Computed values

crystal  space group  system  method  result  expt.
zinc-blende AlAs  F-43m  -  AK13  mean electronic relative permittivity 7.357; long-wavelength refractive index (mean over directions) 2.712; birefringence (extraordinary less ordinary index) 0.000  electronic permittivity 8.16 (sphalerite, extrapolated to high frequency), refractive index 3.2 (300 K)
PbFCl-type BaFCl  -  +2.4% shear strain between [001] and [110]  HLE16  mean electronic relative permittivity 2.464; long-wavelength refractive index (mean over directions) 1.570  unstrained BaFCl (tetragonal, P4/nmm): refractive index 1.64 (single value)